Computed values

LAK gives Fe2P-type Pt$_2$Ge a cell volume (Z = 3) of 145.3 Å³.
r2SCAN predicts that Ga$_5$Al$_3$SiO$_{14}$ (R3) has a cell volume (hexagonal axes) of 677.6 Å³ and a number of formula units Z of 3.
SCAN predicts that Heusler TiFe$_2$Ge has a cell volume of 188.4 Å³, a number of atoms in the cell of 16 and a volume per atom of 11.78 Å³.
PET-OMat-S (machine-learned potential) predicts that SrTiO$_3$ (P4mm) has a cell volume of 61.70 Å³ and a number of atoms in the cell of 5.
r2SCAN+U predicts that Sr$_3$FeWO$_7$ (I4mm) has a cell volume (Z = 2) of 325.7 Å³.
r2SCAN+U predicts that KLaV$_2$O$_6$ (C2) has a cell volume of 229.0 Å³, a number of atoms in the cell of 20 and a volume per atom of 11.45 Å³.
HSE06 gives Cu$_9$Cd$_3$SnSb$_3$S$_{13}$ (P1) a cell volume of 606.1 Å³ and a number of formula units Z of 1.
PET-OMat-S+D3(BJ) (machine-learned potential) gives Mo$_2$SSe$_3$ (P3m1) a cell volume of 114.8 Å³ and a number of formula units Z of 1.
HSE06 gives Hf$_2$Si (P-62m) a cell volume (Z = 3) of 170.8 Å³ and a volume per atom of 18.98 Å³.
MACE-MPA-0+D3(BJ) (machine-learned potential) predicts that Zr3GeO8 (I-42m) has a cell volume of 269.4 Å³ and a number of formula units Z of 2.
PBEsol+D3 predicts that AlIn3O6 (R3) has a cell volume (hexagonal axes, 30 atoms) of 342.5 Å³.
HSEsol predicts that Rb$_2$InH$_3$ (P-3m1) has a cell volume (Z = 2) of 283.0 Å³ and a volume per atom of 23.58 Å³.
rev-vdW-DF2 gives Ba$_2$BiTaO$_6$ (Pmm2) a cell volume (Z = 1) of 176.6 Å³.
r2SCAN+rVV10 predicts that Cd$_3$TeSe$_2$ (P3m1) has a cell volume of 182.2 Å³, a number of formula units Z of 1 and a volume per atom of 30.37 Å³.
PBEsol predicts that Y$_3$Ag$_2$In (P4/mmm) has a cell volume of 143.3 Å³ and a number of formula units Z of 1.
r2SCAN predicts that Ni$_3$CuO (Pm-3m) has a cell volume (5 atoms) of 52.50 Å³.
r2SCAN gives Al$_4$NP$_2$As (P-4m2) a cell volume of 142.8 Å³, a number of formula units Z of 1 and a volume per atom of 17.85 Å³.
PBEsol gives Sr$_2$PdCu (R3m) a cell volume (hexagonal axes, 12 atoms) of 372.8 Å³.
PBEsol predicts that Ba4RhAu (C2/m) has a cell volume (Z = 2) of 516.0 Å³ and a volume per atom of 43.00 Å³.
mBEEF gives La3Al (Pm-3m) a cell volume of 121.2 Å³ and a number of formula units Z of 1.
r2SCAN gives ordered Zr$_{0.9375}$Ti$_{0.0625}$Si (Cm) a cell volume (64 atoms) of 1120 Å³ and a volume per atom of 17.50 Å³.
PET-OMat-S (machine-learned potential) gives Fe$_2$CoNi (Imm2) a cell volume (Z = 2) of 89.95 Å³.
PET-OMAD-S (machine-learned potential) predicts that Sc$_2$RuP (Amm2) (remark: doubtful: it relaxed to a cell whose proportions differ from the given one's by over 8%) has a cell volume (8 atoms) of 134.1 Å³.
HSE06 predicts that Mg$_{32}$C$_{15}$Sb (Im-3m) has a cell volume of 1337 Å³, a number of atoms in the cell of 96 and a volume per atom of 13.93 Å³.